{"formula": "tetragonal IrRuSr2Si2", "sg": "P-4m2", "xc": "r2SCAN meta-GGA", "net magnetization [μB per atom]": 0.10}
{"formula": "monoclinic VCrLi4O6", "sg": "C2", "xc": "r²SCAN+U", "net magnetization [μB per atom]": 0.25}
{"formula": "Y3Co2Zn4", "sg": "C2/m", "xc": "r2SCAN meta-GGA", "net magnetization [μB per atom]": 0.00}
{"formula": "MoCuO4-III", "xc": "r²SCAN+U", "net magnetization [μB per atom]": 0.00}
{"formula": "Sc3MgO", "sg": "Pm-3m", "xc": "r2SCAN meta-GGA", "net magnetization [μB per atom]": 0.00}
{"formula": "FeF4", "sg": "Cmmm", "case": "-0.75% uniaxial strain along [100]", "xc": "rVV10", "remark": "not the ground state", "net magnetization [μB per atom]": 0.00}
{"formula": "Bi2RhS4", "sg": "C2/m", "xc": "r2SCAN meta-GGA", "net magnetization [μB per atom]": 0.00}
{"formula": "orthorhombic Co2RuGeSi2", "sg": "Amm2", "case": "+2% uniaxial strain along [001]", "xc": "DFT (PBEsol)", "net magnetization [μB per atom]": 0.22}
{"formula": "tetragonal Al3CuCo3Ir", "sg": "P4mm", "xc": "r²SCAN+rVV10", "net magnetization [μB per atom]": 0.54}
{"formula": "sulvanite-type TaCu3Te4", "xc": "r²SCAN+rVV10", "net magnetization [μB per atom]": 0.00}
{"formula": "orthorhombic TaTiKO5", "sg": "Pnma", "xc": "r²SCANh", "net magnetization [μB per atom]": 0.00}
{"formula": "tetragonal Al5Rh4Fe", "sg": "P4/mmm", "xc": "r2SCAN meta-GGA", "net magnetization [μB per atom]": 0.00}
{"formula": "tetragonal Pd6CoFe", "sg": "P4/mmm", "case": "at 10 GPa", "xc": "HSE06 hybrid DFT", "net magnetization [μB per atom]": 0.98}
{"formula": "monoclinic Pd4CoFeSi10", "sg": "C2/m", "xc": "HSE12s", "net magnetization [μB per atom]": 0.24}
{"formula": "Rb7TlTe4", "sg": "R-3m", "xc": "r2SCAN meta-GGA", "net magnetization [μB per atom]": 0.00}
{"formula": "monoclinic ZnCu2F8", "sg": "P2_1/c", "xc": "r2SCAN meta-GGA", "net magnetization [μB per atom]": 0.00}
{"formula": "rhombohedral SmNa3Br6", "sg": "R-3", "xc": "DFT (PBEsol)", "net magnetization [μB per atom]": 0.50}
{"formula": "monoclinic NpCd2CuO6", "sg": "C2/m", "xc": "r2SCAN meta-GGA", "net magnetization [μB per atom]": 0.00}
{"formula": "tetragonal Sn5CoCa2", "sg": "I-42d", "xc": "r2SCAN meta-GGA", "net magnetization [μB per atom]": 0.00}
{"formula": "monoclinic Be2GeSiN4", "sg": "Pc", "xc": "r2SCAN meta-GGA", "net magnetization [μB per atom]": 0.00}
{"formula": "monoclinic Co2CuF9", "sg": "C2", "xc": "r²SCAN+U", "net magnetization [μB per atom]": 0.00}
{"formula": "rhombohedral CoAg2Ru2", "sg": "R3m", "case": "spins up-up-down", "xc": "WC", "net magnetization [μB per atom]": 0.11}
{"formula": "ScMoO4", "sg": "P2/c", "xc": "r2SCAN meta-GGA", "net magnetization [μB per atom]": 0.00}
{"formula": "monoclinic Ni2YLa3", "sg": "C2/m", "xc": "r2SCAN meta-GGA", "net magnetization [μB per atom]": 0.06}
{"formula": "A15 IrTi3", "sg": "Pm-3n", "xc": "DFT-LDA", "net magnetization [μB per atom]": 0.00}
{"formula": "monoclinic Gd4BCl5", "sg": "C2/m", "xc": "r²SCAN+rVV10", "net magnetization [μB per atom]": 0.00}
{"formula": "GdIn2O4", "sg": "P63cm", "xc": "r2SCAN meta-GGA", "net magnetization [μB per atom]": 0.00}
{"formula": "monoclinic FeKP2O7", "sg": "P2_1/c", "xc": "r²SCAN+U", "net magnetization [μB per atom]": 0.00}
{"formula": "orthorhombic ZrSc2As", "sg": "Cmcm", "xc": "r2SCAN meta-GGA", "net magnetization [μB per atom]": 0.00}
{"formula": "Y2Ni3RhP4", "sg": "P-4m2", "xc": "r2SCAN meta-GGA", "net magnetization [μB per atom]": 0.04}
{"formula": "La4Ag3Si", "sg": "P4/mmm", "xc": "r2SCAN meta-GGA", "net magnetization [μB per atom]": 0.05}
{"formula": "Ba5Sr4", "sg": "I4/mmm", "xc": "r2SCAN meta-GGA", "net magnetization [μB per atom]": 0.03}